DFT-r2SCAN gives CsGaAs (space group No. 187) a unit cell volume (3 atoms) of 99.09 Å³.
DFT-r2SCAN gives CsRbBi2S4 (space group No. 5) a conventional cell volume of 577.8 Å³, a number of atoms in the cell of 16 and a volume per atom of 36.11 Å³.